r2SCAN+rVV10 gives monoclinic PdRh2PtAg2 (C2/m) a volume per atom of 15.0 Å3/atom.
r2SCAN+rVV10 gives HoTmAg2Te4 (Cmm2) a volume per atom of 28.6 Å3/atom.